Compound  Symmetry  Functional  Remark  M_tot [μB per formula unit]
CoAg  P-6m2  PBEsol  another spin order may be lower  1.77
F5MnNa  P2_1  r²SCAN+U  the magnetic order is undecided  3.00
Re2S3Te  P3m1  PBEsol  -  0.37
CrN2Nb  Cm  OFR2  -  0.00
AsMn5  Cmmm  LDA+SOC  -  2.86
Cs2NiRh2S4  Cmcm  SCAN+rVV10  another spin order may be lower  2.00
hexagonal GePd2  -  MS2  -  0.00
Ba4GeO3  Cmcm  r2SCAN  -  0.00